{"formula": "As2Te5", "sg": "C2/m", "xc": "r²SCAN with spin–orbit coupling", "remark": "The undoped crystal's own electrons and holes change the coefficient by 10 μV/K or more up to 10²⁰ per cm³ at 300 K, up to 10²⁰ at 600 K and up to 10²¹ at 900 K, and the second set's often at heavier doping and lower temperature too. Those values, of which some even have their sign reversed, hang on the overlap, and on giving electrons and holes the same relaxation time. r2SCAN can close a real gap. HSE06 gives these bands no gap", "undoped Seebeck coefficient α at 300 K (scattering rate ∝ DOS) [μV/K]": 9, "undoped Seebeck coefficient α at 600 K (scattering rate ∝ DOS) [μV/K]": -11, "undoped Seebeck coefficient α at 900 K (scattering rate ∝ DOS) [μV/K]": -28}
{"formula": "Ti3V2O9", "sg": "C2/c", "case": "at 300 K", "xc": "r²SCAN+U", "κ_L along a in a single 100 nm grain [W m-1 K-1]": 4.3, "lattice thermal conductivity along the b axis within a single 100 nm grain [W m-1 K-1]": 4.7, "grain-interior phonon thermal conductivity parallel to c at 100 nm grain size [W m-1 K-1]": 5.0}
{"formula": "LaMg2AuSn", "sg": "#107", "xc": "PBEsol with spin–orbit coupling", "ħω_p,a [eV]": 3.5, "c-axis plasma frequency [eV]": 2.2}
{"formula": "Rb2KAlP2", "sg": "#72", "xc": "r²SCAN+rVV10 shifted to the HSE06 gap", "static index of refraction (electronic only)": 2.37, "high-frequency dielectric constant ε_∞": 5.64, "n(589 nm)": 2.79, "birefringence Δn at long wavelengths": 0.052, "birefringence Δn at 589 nm": 0.243, "direct-transition absorption onset at α = 1 × 10⁴ cm⁻¹ [eV]": 2.14}
{"formula": "ZrTiO4", "sg": "Pca21", "case": "(110) surface", "xc": "r²SCAN", "surface formation energy [J/m2]": 1.29}
{"formula": "Ba2Fe2Ti4O13", "sg": "C2/m", "xc": "r²SCAN", "magnetic ordering temperature in the mean-field approximation [K]": 465, "Curie-Weiss temperature θ_CW [K]": -465}
{"formula": "Sr4AuCu3", "sg": "#25", "xc": "BEEF-vdW", "ΔE_f [eV atom⁻¹]": -0.31}
{"formula": "Sc4RuAl3", "sg": "P4/mmm", "xc": "r²SCAN", "Drude plasma energy ħΩ_p [eV]": 3.05, "RMS Fermi velocity [×10⁵ m/s]": 4.39, "λ × ρ_0 [×10⁻¹⁶ Ω m²]": 26.8, "ħω_p,min [eV]": 2.90, "Drude plasma energy (maximum over directions) [eV]": 3.12, "ρ × λ (best axis) [×10⁻¹⁶ Ω m²]": 26.1}